## rhombohedral Ag2Zr3OF12 (space group R-3m)
DFT-r2SCAN results
mean Ag Bader volume: 19.5 Å3
mean Zr Bader volume: 9.3 Å3
mean O Bader volume: 12.7 Å3
mean F Bader volume: 12.4 Å3

## tetragonal cesium tetraiodogallate (space group I-4)
r2SCAN+rVV10 results
ΔEf: -1.04 eV/atom

## SrCaMg30O32 (space group P4/mmm)
DFT-r2SCAN results
E above hull: 58 meV/atom
cohesive energy (E_coh): 5.21 eV/atom
mass per unit volume: 3.65 g/cc

## monoclinic Ca3Zn2Sn4 intermetallic (space group C2/m)
DFT-r2SCAN results
free-carrier plasma frequency: 2.83 eV
rms band velocity at the Fermi level: 6.59 ×10⁵ m/s
ρ·λ: 42.5 ×10⁻¹⁶ Ω m²
plasma frequency along the direction where it is lowest: 1.94 eV
max. plasma freq.: 3.27 eV
product of resistivity and electron mean free path along the most favourable axis: 33.5 ×10⁻¹⁶ Ω m²

## zinc-blende aluminum nitride, temperature: 300
Boltzmann equation in the hybrid HSE06 results
HSE06-BTE ⟨κl⟩ at 300 K: 313.58 W m-1 K-1
lowest principal lattice thermal conductivity (LTC) at 300 K from an HSE06 phonon BTE calculation: 313.58 W m-1 K-1
max-to-min anisotropy ratio of the phonon thermal conductivity at 300 K from HSE06 BTE calculations: 1.00
avg. phonon linewidth/frequency (300 K, BTE, HSE06): 0.18 %
fractional contribution of the wave-like channel to κph at T = 300 K (BTE, HSE06 force constants): 0.57 %
observed: AlN (P63mc): thermal conductivity 170 W/(m K) (packaging ceramic)

## monoclinic LiMnOs3 intermetallic (space group C2/m)
DFT-r2SCAN results
magnetic moment: 0.00 Bohr magnetons per atom

## tetragonal aluminum sulfide (space group I41/amd), Si_Al center, 8c site (0, 0, 0), most favorable growth conditions for this defect
r2SCAN with HSE06 band edges results
remark: further charges may be stable
formation energy in the +1 charge state with the Fermi level at the valence band maximum: -0.56 eV
formation energy in the -1 charge state with the Fermi level at the valence band maximum: 3.98 eV

## Ca6P2N (space group P21/c)
r2SCAN+rVV10 results
free-carrier plasma frequency: 0.25 eV
rms band velocity at the Fermi level: 1.43 ×10⁵ m/s
plasma frequency along the direction where it is lowest: 0.22 eV
max. plasma freq.: 0.29 eV
product of resistivity and electron mean free path along the most favourable axis: 981 ×10⁻¹⁶ Ω m²
current spin polarisation P: 100 %